First-principles data

HfMo2TiO8 (P2/m) was studied in MACE-MPA-0 (machine-learned potential), where its unit cell volume equals 144.7 Å³ and its number of formula units Z equals 1.
MgPbP2 (I-42d) was studied in r2SCAN meta-GGA, where its unit cell volume equals 422.5 Å³, its number of formula units Z equals 4 and its volume per atom equals 26.41 Å³.
Gd3BiO3 (C2/m) was studied in r2SCAN meta-GGA, where its unit cell volume equals 549.6 Å³, its number of formula units Z equals 4 and its volume per atom equals 19.63 Å³.
TiAuNiGa (F-43m) was studied in r2SCAN meta-GGA, where its unit cell volume equals 233.5 Å³, its number of atoms in the cell equals 16 and its volume per atom equals 14.60 Å³.